Simulation summary

CsUO3Br (space group P21/m) | PET-MAD-S 1.6 (machine-learned potential) | conventional cell volume (Z = 2): 290.5 Å³
HgTeF6 (space group P-31c) | r²SCAN | conventional cell volume (16 atoms): 269.1 Å³
Mn2Rh5Cu (space group I4/mmm) | PET-OMat-S (machine-learned potential) (remark: not the ground state) | conventional cell volume: 217.3 Å³ | number of atoms in the cell: 16
BaMgGa4 (space group Pmmm) | PBE | conventional cell volume: 151.2 Å³ | number of formula units Z: 1 | volume per atom: 25.19 Å³
BeCdHgS3 (space group Cm) | PBEsol | conventional cell volume (Z = 2): 253.9 Å³
MgInSn2 (space group Cmcm) | r²SCAN | conventional cell volume: 425.3 Å³ | number of formula units Z: 4 | volume per atom: 26.58 Å³
Sc2MoCo3Sb3 (space group P3m1) | PBE | conventional cell volume (Z = 1): 163.2 Å³
Mg3MoO6 (space group R-3) | r²SCAN | conventional cell volume (hexagonal axes, 60 atoms): 649.2 Å³
Rh3Hg4Tl2 (space group I4/mcm) | r²SCAN | conventional cell volume: 770.0 Å³ | number of atoms in the cell: 36 | volume per atom: 21.39 Å³
AuAlS2 (space group I4/mcm) | PET-OMat-S (machine-learned potential) | conventional cell volume: 316.2 Å³ | number of formula units Z: 4
In2BAl2As5 (space group R3m) | PET-MAD-S 1.6 (machine-learned potential) | conventional cell volume (hexagonal axes, 30 atoms): 694.9 Å³
MoSBr3 (space group C2/c) | r²SCAN+U+rVV10 | conventional cell volume (Z = 8): 1084 Å³
Na2UBr6 (space group P-31m) | r²SCAN+rVV10 | conventional cell volume (Z = 1): 288.0 Å³ | volume per atom: 32.00 Å³
ScGeSbSe4 (space group Cmme) | PET-OMat-S (machine-learned potential) | conventional cell volume: 708.4 Å³ | number of formula units Z: 4
Rb2Li2ThO4 (space group C2/m) | r²SCAN+D4 | conventional cell volume: 306.3 Å³ | number of formula units Z: 2
Mo6Al7 (space group R-3m) | r²SCAN | conventional cell volume (hexagonal axes, 39 atoms): 577.6 Å³
Si (space group P2_1/m) | PET-MAD-S 1.6 (machine-learned potential) | conventional cell volume: 208.3 Å³ | number of atoms in the cell: 10
LiBeF3 (space group R-3c) | r²SCAN0 | conventional cell volume (hexagonal axes, 30 atoms): 273.3 Å³
TaRu2 (space group I4_1/amd) | r²SCAN | conventional cell volume: 358.8 Å³ | number of formula units Z: 8
spessartine (Mn3Al2Si3O12) | PBEsol | conventional cell volume (Z = 8): 1562 Å³
KZr2TeS3 (space group I4/mmm) | r²SCAN+rVV10 | conventional cell volume (28 atoms): 731.9 Å³
InAlO3 (space group R3c) | r²SCAN | conventional cell volume (hexagonal axes, 30 atoms): 305.1 Å³ | volume per atom: 10.17 Å³
BaWF6 (space group Fm-3m) | SevenNet-l3i5 (machine-learned potential) | conventional cell volume (32 atoms): 789.2 Å³ | volume per atom: 24.66 Å³
BeAl2GeO6 (space group P2_1) | r²SCAN | conventional cell volume (20 atoms): 170.2 Å³
AgMnInS3 (space group P1) | SevenNet-l3i5 (machine-learned potential) | conventional cell volume (Z = 1): 143.7 Å³
ordered Ni2Ge0.5Si0.5 (space group P-6m2) | SevenNet-l3i5 (machine-learned potential) | conventional cell volume: 68.43 Å³ | number of atoms in the cell: 6
CuInTiSe3 (space group Cmcm) | r²SCAN | conventional cell volume: 518.6 Å³ | number of formula units Z: 4 | volume per atom: 21.61 Å³
Mn4Al3GaGe4 (space group I4mm) | r²SCAN | conventional cell volume: 357.6 Å³ | number of formula units Z: 2
GaCl2Br (space group C2/m) | LDA | conventional cell volume: 443.2 Å³ | number of atoms in the cell: 16 | volume per atom: 27.70 Å³
MgCd2S3 (space group Immm) | r²SCAN | conventional cell volume: 233.8 Å³ | number of formula units Z: 2
V6RuMo (space group Amm2) | r²SCAN | conventional cell volume (16 atoms): 215.2 Å³
BaAl2TiO6 (space group R32) | SevenNet-0+D3(BJ) (machine-learned potential) | conventional cell volume (hexagonal axes, Z = 3): 323.5 Å³